We ran vdW-DF3-opt2 on α-GaGeTe and found that its net magnetization is 0.00 μB/atom. We ran DFT-PBE on Cs2Pd3Se4 (Fmmm) and found that its V/N is 31.0 A^3/atom.